Calculated properties

Crystal	Symmetry	Theory	Remark	Result
delta-Gd6O12U	-	PBEsol	other calculations of this phase find no net moment	net magnetic moment 42.00 μB per formula unit
CaCo2	Fd-3m, cubic	r2SCAN	-	total magnetic moment 2.81 μB per formula unit
rubidium disilicate	P4_2/nmc, tetragonal	r2SCAN	-	total spin moment 0.00 μB/formula unit
ε-FeHO2	-	HSE03	other calculations of this phase find no net moment	magnetic moment per formula unit 5.0 μB